Calculated properties

Calculations on Ca4PSbBr2 in P2/m with r2SCAN+SOC yield a cell volume (8 atoms) of 236.9 Å³.
Calculations on ScAg2InO4 in P-3m1, no. 164 with SevenNet-0 (machine-learned potential) yield a cell volume (Z = 1) of 118.5 Å³ and a volume per atom of 14.81 Å³.
Calculations on BaPtSn2 in R-3m with GAM yield a cell volume (hexagonal axes) of 361.4 Å³, a number of atoms in the cell of 12 and a volume per atom of 30.12 Å³.
With r2SCAN, we obtain for Sn4PbHgSe6 in C2/m a cell volume of 648.1 Å³ and a number of formula units Z of 2.
With r2SCAN+U, we obtain for CsCe2Br6 in P-31m a cell volume of 415.4 Å³ and a number of formula units Z of 1.
Calculations on Y5AsP3 in R3m, no. 160 with HSE06 yield a cell volume (hexagonal axes, 27 atoms) of 672.8 Å³.
With r2SCAN+rVV10, we obtain for In3AsS3 in Cm a cell volume of 382.6 Å³ and a number of atoms in the cell of 14.
With PET-OMat-S (machine-learned potential), we obtain for Li2Ni4As3P in Amm2 a cell volume (20 atoms) of 298.4 Å³.
Calculations on RuGa2 in P4/mmm with r2SCAN yield a cell volume of 50.16 Å³ and a number of formula units Z of 1.
With PBEsol, we obtain for BaBe2N2 in I4/mcm, no. 140 a cell volume of 263.2 Å³, a number of atoms in the cell of 20 and a volume per atom of 13.16 Å³.
With PBE, we obtain for La2Os2CuBr in P-3m1, no. 164 a cell volume (12 atoms) of 324.6 Å³.
Calculations on PdPtBr6 in P-31m with r2SCAN+rVV10 yield a cell volume (Z = 1) of 226.5 Å³ and a volume per atom of 28.31 Å³.
Calculations on Rh2Ga2Ge in P-3m1, no. 164 with vdW-DF3-opt2 yield a cell volume of 78.41 Å³ and a number of formula units Z of 1.
With r2SCAN, we obtain for Sr2RhCu3Ge4 in P-4m2, no. 115 a cell volume of 185.4 Å³, a number of formula units Z of 1 and a volume per atom of 18.54 Å³.
Calculations on Na3As-type Li3P with PET-OMAD-S (machine-learned potential) yield a cell volume of 114.6 Å³, a number of formula units Z of 2 and a volume per atom of 14.33 Å³.
Calculations on Ba6CN2Te in P-6m2 with PBE yield a cell volume (10 atoms) of 313.7 Å³.
With PET-OMat-S (machine-learned potential), we obtain for Al4Ta3C6 in R-3m, no. 166 a cell volume (hexagonal axes) of 443.1 Å³ and a number of atoms in the cell of 39.
Calculations on Sn6GeSi5 in P3m1, no. 156 with SOGGA yield a cell volume (12 atoms) of 320.7 Å³.
Calculations on CsRbSe3 in Cmc2_1, no. 36 with r2SCAN+rVV10 yield a cell volume (20 atoms) of 699.2 Å³.
With r2SCAN, we obtain for HfNiIr in Cmcm a cell volume (Z = 4) of 178.1 Å³.
Calculations on ordered SnS1.25Se0.5Te0.25 in Cm, no. 8 with PET-MAD-S 1.6 (machine-learned potential) yield a cell volume of 619.3 Å³ and a number of atoms in the cell of 24.
With r2SCAN, we obtain for Y5InAl4 in P4/mmm a cell volume of 239.7 Å³ and a number of formula units Z of 1.
With r2SCAN, we obtain for Li2GeO3 in Cmc21 a cell volume of 253.4 Å³ and a number of atoms in the cell of 24.
With r2SCAN, we obtain for Nb5Cu2 in I4/mmm, no. 139 a cell volume of 229.1 Å³, a number of formula units Z of 2 and a volume per atom of 16.37 Å³.
With MACE-MPA-0+D3(BJ) (machine-learned potential), we obtain for GaAlSe3 in C2/m, no. 12 a cell volume of 483.7 Å³ and a number of formula units Z of 4.
With HSE06, we obtain for C54 TiGe2 a cell volume (24 atoms) of 376.2 Å³.
With r2SCAN+rVV10, we obtain for GaAl2AsSe3 in Pmm2 a cell volume (Z = 1) of 169.5 Å³.
Calculations on MnO in R-3m, no. 166 with PBE yield a cell volume (hexagonal axes, 6 atoms) of 65.30 Å³.
With r2SCAN, we obtain for Ba2Mg3H10 in C2/m, no. 12 a cell volume of 759.6 Å³ and a number of formula units Z of 4.
Calculations on CsKF2 in P4/mmm, no. 123 with PET-MAD-S 1.6 (machine-learned potential) yield a cell volume of 94.63 Å³ and a number of formula units Z of 1.
Calculations on Ag4Pd2InSb in Immm, no. 71 with PET-OMAD-S (machine-learned potential) yield a cell volume (16 atoms) of 279.0 Å³.
Calculations on MgAg3 in Pmmn, no. 59 with PET-MAD-S 1.6 (machine-learned potential) yield a cell volume (Z = 2) of 140.4 Å³.